TaN (P$\bar{6}$2m) was studied in DFT (PBE), where its unit cell volume (Z = 3) equals 69.45 Å³.
Within DFT (PBE), KI (Fm$\bar{3}$m) is found to have a unit-cell volume (Z = 4) of 370.2 Å³.
Ba$_{4}$Te$_{3}$S (Pm$\bar{3}$m) was studied in HSE12, where its conventional cell volume (8 atoms) equals 328.8 Å³.
Within PET-OMat-S (machine-learned potential), NaAgHgGeSSe$_{3}$ (P1) is found to have a cell volume V of 220.8 Å³ and a number of atoms in the cell of 8.
NaAsTe2 (Ccc2) was studied in r²SCAN+rVV10, where its cell volume V (32 atoms) equals 945.9 Å³ and its volume per atom equals 29.56 Å³.
NiAsSe (Pmn2$_{1}$) was studied in HSE06 hybrid DFT, where its volume of the unit cell equals 101.4 Å³, its number of formula units Z equals 2 and its volume per atom equals 16.90 Å³.
Within r2SCAN meta-GGA, Ti$_{5}$Zn$_{6}$In (Immm) is found to have a unit cell volume of 379.9 Å³ and a number of formula units Z of 2.
Within DFT-LDA, PtTe$_{2}$ (P$\bar{3}$m1) is found to have a volume of the conventional unit cell (Z = 1) of 70.47 Å³.
Within DFT (PBEsol), In$_{3}$Ag$_{5}$O$_{4}$ (Pm) is found to have a volume of the conventional unit cell of 207.9 Å³ and a number of atoms in the cell of 12.
Zn$_{3}$Se$_{2}$Te (P3m1) was studied in r2SCAN meta-GGA, where its unit-cell volume (Z = 1) equals 147.8 Å³.
Within SevenNet-l3i5+D3(BJ) (machine-learned potential), BeTe (P$\bar{3}$m1) is found to have a unit cell volume (Z = 2) of 87.75 Å³ and a volume per atom of 21.94 Å³.
Within r²SCAN+D3, Li$_{2}$ZnGe (F$\bar{4}$3m) is found to have a unit cell volume of 219.7 Å³ and a number of atoms in the cell of 16.
H$_{6}$SeSBr$_{2}$ (R3m) was studied in PET-MAD-S 1.6+D3(BJ) (machine-learned potential) (remark: doubtful: it relaxed to a cell whose proportions differ from the given one's by over 8%), where its cell volume (hexagonal axes, 30 atoms) equals 473.1 Å³.
Within rev-vdW-DF2, Bi$_{4}$Sn$_{3}$O$_{12}$ (I4/mmm) is found to have a volume of the unit cell of 530.1 Å³ and a number of formula units Z of 2.
Within PET-OMAD-S (machine-learned potential), Zr$_{2}$Nb$_{2}$CN (P3m1) is found to have a cell volume of 89.13 Å³ and a number of formula units Z of 1.
Within DFT (PBEsol), LiMg$_{2}$Ga$_{2}$ (R$\bar{3}$m) is found to have a volume of the unit cell (hexagonal axes, Z = 3) of 273.9 Å³.